Cu0.5Ag0.5AlTe2 in I-42d, #122, disordered solid solution
functional: HSE06
gap from the valence-band maximum to the conduction-band edge at zone-boundary k = (0.5, 0.5, 0): 2.45 eV
band gap from the valence band maximum to the conduction band edge near k = (0.06, 0, 1): 2.61 eV